Calculated properties

Formula & Space group & Method & Remark & Result \\
\hline
Cs₂RbAsF₆ & No. 225 & PBEsol & - & cell volume V (Z = 4) 829.5 Å³; volume per atom 20.74 Å³ \\
Cs3Cr2I3Br6 & R3m & PBE & - & cell volume V (hexagonal axes, 42 atoms) 1653 Å³ \\
Y₂Ti₂O₇ & No. 4 & PBE0 & - & unit cell volume (44 atoms) 510.8 Å³; volume per atom 11.61 Å³ \\
Ca2Al2Se5 & Ima2 & r²SCAN & - & cell volume (Z = 4) 883.7 Å³ \\
L21 Co₂MnGe & - & SevenNet-l3i5 (machine-learned potential) & - & cell volume V 188.6 Å³; number of formula units Z 4 \\
rock-salt AgF & No. 225 & PBEsol+D3(BJ) & - & unit cell volume (Z = 4) 113.2 Å³ \\
Cs2Te3 & Immm & HSE06 & - & volume of the conventional unit cell (10 atoms) 442.6 Å³ \\
V₄WFe & No. 65 & BEEF-vdW & - & volume of the conventional unit cell (Z = 2) 159.7 Å³ \\
PtSeO4 & I-4 & MACE-MPA-0 (machine-learned potential) & - & unit cell volume (Z = 2) 179.3 Å³; volume per atom 14.94 Å³ \\
Hf3P2 & Pnma & PBEsol & - & unit-cell volume (20 atoms) 349.7 Å³ \\
NaMn₄SbO₇ & No. 36 & PBE+U & - & cell volume V 724.4 Å³; number of atoms in the cell 52; volume per atom 13.93 Å³ \\
Pt₂Cu & No. 194 & PET-OMat-S (machine-learned potential) & - & unit cell volume 87.09 Å³; number of formula units Z 2 \\
VBO₄ & No. 218 & r²SCAN & - & unit-cell volume (Z = 6) 632.5 Å³ \\
Co4NiAu & P4/mmm & r²SCAN-L & - & volume of the unit cell 72.34 Å³; number of formula units Z 1 \\
ZrIrPtZn & I-4m2 & PET-OMat-S (machine-learned potential) & - & conventional cell volume 129.7 Å³; number of formula units Z 2 \\
BeMgO₂ & No. 122 & r²SCAN & - & volume of the unit cell 144.6 Å³; number of formula units Z 4; volume per atom 9.035 Å³ \\
Ag₂CuSn & No. 31 & PBE & - & unit cell volume (8 atoms) 142.9 Å³ \\
FeIrGeAs & No. 11 & r²SCAN & - & unit cell volume (Z = 2) 118.8 Å³ \\
ordered In₀.₅Ga₀.₅S & No. 123 & PET-MAD-S 1.6 (machine-learned potential) & - & unit-cell volume 80.76 Å³; number of atoms in the cell 4 \\
Sc4InBAs6 & P3m1 & r²SCAN+rVV10 & - & unit cell volume (12 atoms) 291.2 Å³ \\
BaMg2PtAg & Fmm2 & PBEsol & - & volume of the unit cell (Z = 4) 476.1 Å³ \\
Y₅V₂O₁₂ & No. 2 & r²SCAN+U & - & unit-cell volume 241.9 Å³; number of formula units Z 1; volume per atom 12.73 Å³ \\
MoCoAl4 & R-3m & EAM (force field) & doubtful: it relaxed to a cell whose proportions differ from the given one's by over 8% & volume of the conventional unit cell (hexagonal axes) 331.6 Å³; number of atoms in the cell 18; volume per atom 18.42 Å³ \\
Cd6SSe5 & P31m & HSE06 & - & cell volume V (Z = 1) 340.7 Å³ \\
LaZn3 & Cmcm & PBE & - & unit-cell volume (Z = 4) 329.0 Å³; volume per atom 20.56 Å³ \\
In₄TiGe₃O₁₄ & No. 4 & r²SCAN & - & cell volume 471.2 Å³; number of atoms in the cell 44 \\
BaZnAl₂ & No. 166 & PET-MAD-S 1.6 (machine-learned potential) & - & cell volume (hexagonal axes) 310.5 Å³; number of formula units Z 3 \\
NaLiGeF6 & P312 & PBEsol & - & cell volume V 109.8 Å³; number of formula units Z 1 \\
Ti2CN & P4/mmm & MACE-MPA-0 (machine-learned potential) & - & cell volume 39.37 Å³; number of atoms in the cell 4; volume per atom 9.844 Å³ \\
HgAsP & R3m & PBEsol & - & unit cell volume (hexagonal axes, Z = 3) 213.7 Å³ \\
V₈Fe & No. 139 & r²SCAN & - & conventional cell volume 232.9 Å³; number of atoms in the cell 18 \\
Si₅C₄Ge & No. 82 & rev-vdW-DF2 & - & conventional cell volume 244.3 Å³; number of formula units Z 2 \\